DFT results

Q: What does PBE0 give for beryllium substituting for gallium next to chlorine substituting for oxygen in monoclinic Ga2O3?
A: The Eb for (Be_Ga–Cl_O)^2+ from Be_Ga^+ + Cl_O^+ (energy cost of separating the pair) is 0.56 eV, the Eb for (Be_Ga–Cl_O)^+ from Be_Ga^0 + Cl_O^+ (energy cost of separating the pair) is 0.77 eV and the Eb for (Be_Ga–Cl_O)^0 from Be_Ga^- + Cl_O^+ (energy cost of separating the pair) is 1.41 eV.

Task: estimate the DFT (r2SCAN) result for Sc3RuSi3 (Pnma).
Answer: unscreened Drude ħω_p 1.91 eV, lowest principal unscreened plasma frequency 1.22 eV, lowest plasmon energy 17.81 eV, total solar absorptance of an opaque surface 49 %, T_lum (film thickness 10 nm) 28 % and hyperbolic spectral bandwidth Δ(ħω) 0.00 eV